Calculated properties

| compound | symmetry | method | result |
|---|---|---|---|
| La₂Zn₃InGa₄ | P4̄m2 | r²SCAN | plasma energy ħω_p 3.98 eV; √⟨v_F²⟩ 6.55 ×10⁵ m/s; figure of merit ρ_0λ 23.2 ×10⁻¹⁶ Ω m²; lowest Drude plasma frequency 2.59 eV; maximum plasma frequency 4.52 eV; ρ × λ (best axis) 19.3 ×10⁻¹⁶ Ω m² |
| Hf2NbGa2 | P4/mbm | r²SCAN | plasma energy ħω_p 3.03 eV; √⟨v_F²⟩ 3.04 ×10⁵ m/s; figure of merit ρ_0λ 17.3 ×10⁻¹⁶ Ω m²; lowest Drude plasma frequency 2.97 eV; maximum plasma frequency 3.13 eV; ρ × λ (best axis) 16.4 ×10⁻¹⁶ Ω m² |
| La2Ag4Zn5 | Fmmm | r²SCAN | plasma energy ħω_p 3.77 eV; √⟨v_F²⟩ 4.99 ×10⁵ m/s; figure of merit ρ_0λ 18.2 ×10⁻¹⁶ Ω m²; lowest Drude plasma frequency 3.24 eV; maximum plasma frequency 4.08 eV; ρ × λ (best axis) 16.2 ×10⁻¹⁶ Ω m² |
| Y₄SnGeN | Cmcm | r²SCAN | plasma energy ħω_p 2.23 eV; √⟨v_F²⟩ 2.53 ×10⁵ m/s; figure of merit ρ_0λ 27.8 ×10⁻¹⁶ Ω m²; lowest Drude plasma frequency 1.97 eV; maximum plasma frequency 2.40 eV; ρ × λ (best axis) 24.9 ×10⁻¹⁶ Ω m² |
| TaNi4Ir | F-43m | r²SCAN | plasma energy ħω_p 3.40 eV; √⟨v_F²⟩ 3.00 ×10⁵ m/s; figure of merit ρ_0λ 14.4 ×10⁻¹⁶ Ω m²; spin polarization of the current 28 % |
| ScFe₂B₆ | Immm | r²SCAN | plasma energy ħω_p 1.93 eV; √⟨v_F²⟩ 2.15 ×10⁵ m/s; figure of merit ρ_0λ 30.9 ×10⁻¹⁶ Ω m²; lowest Drude plasma frequency 1.82 eV; maximum plasma frequency 2.08 eV; ρ × λ (best axis) 25.8 ×10⁻¹⁶ Ω m² |
| Nb2Ru5CuB2 | P4/mbm | r²SCAN | plasma energy ħω_p 3.35 eV; √⟨v_F²⟩ 2.84 ×10⁵ m/s; figure of merit ρ_0λ 14.1 ×10⁻¹⁶ Ω m²; lowest Drude plasma frequency 2.64 eV; maximum plasma frequency 4.43 eV; ρ × λ (best axis) 8.20 ×10⁻¹⁶ Ω m² |
| ScBe₁₃ | Fm3̄c | r²SCAN | plasma energy ħω_p 4.20 eV; √⟨v_F²⟩ 5.68 ×10⁵ m/s; figure of merit ρ_0λ 16.8 ×10⁻¹⁶ Ω m² |
| CaScNi2Ge2 | P-3m1 | r²SCAN | plasma energy ħω_p 3.92 eV; √⟨v_F²⟩ 4.40 ×10⁵ m/s; figure of merit ρ_0λ 15.8 ×10⁻¹⁶ Ω m²; lowest Drude plasma frequency 2.42 eV; maximum plasma frequency 4.48 eV; ρ × λ (best axis) 13.1 ×10⁻¹⁶ Ω m² |
| Y₃Mg₃PdGe₂ | P6̄2m | r²SCAN | plasma energy ħω_p 2.36 eV; √⟨v_F²⟩ 4.13 ×10⁵ m/s; figure of merit ρ_0λ 41.2 ×10⁻¹⁶ Ω m²; lowest Drude plasma frequency 1.63 eV; maximum plasma frequency 3.37 eV; ρ × λ (best axis) 23.1 ×10⁻¹⁶ Ω m² |
| ZrRuIrIn | F4̄3m | r²SCAN | plasma energy ħω_p 1.35 eV; √⟨v_F²⟩ 3.83 ×10⁵ m/s; figure of merit ρ_0λ 119 ×10⁻¹⁶ Ω m² |
| BaSrAu₂Bi₂ | P3̄m1 | r2SCAN+rVV10 | plasma energy ħω_p 1.29 eV; √⟨v_F²⟩ 6.76 ×10⁵ m/s; figure of merit ρ_0λ 214 ×10⁻¹⁶ Ω m²; lowest Drude plasma frequency 0.55 eV; maximum plasma frequency 1.53 eV; ρ × λ (best axis) 156 ×10⁻¹⁶ Ω m² |
| Fe3Co2Ir | Cmmm | r²SCAN | plasma energy ħω_p 4.94 eV; √⟨v_F²⟩ 4.52 ×10⁵ m/s; figure of merit ρ_0λ 11.6 ×10⁻¹⁶ Ω m²; lowest Drude plasma frequency 4.37 eV; maximum plasma frequency 5.29 eV; ρ × λ (best axis) 10.7 ×10⁻¹⁶ Ω m² |
| Rb₂CdNpO₆ | Fm3̄m | r²SCAN | plasma energy ħω_p 1.85 eV; √⟨v_F²⟩ 2.23 ×10⁵ m/s; figure of merit ρ_0λ 33.1 ×10⁻¹⁶ Ω m²; spin polarization of the current -97 % |
| La₃Ga₄Si₆ | P3̄m1 | r²SCAN | plasma energy ħω_p 3.67 eV; √⟨v_F²⟩ 4.89 ×10⁵ m/s; figure of merit ρ_0λ 20.9 ×10⁻¹⁶ Ω m²; lowest Drude plasma frequency 1.47 eV; maximum plasma frequency 4.38 eV; ρ × λ (best axis) 15.2 ×10⁻¹⁶ Ω m² |
| LaPtSb | P6₃/mmc | r2SCAN+rVV10 | plasma energy ħω_p 1.85 eV; √⟨v_F²⟩ 3.58 ×10⁵ m/s; figure of merit ρ_0λ 60.2 ×10⁻¹⁶ Ω m²; lowest Drude plasma frequency 1.13 eV; maximum plasma frequency 2.12 eV; ρ × λ (best axis) 47.7 ×10⁻¹⁶ Ω m² |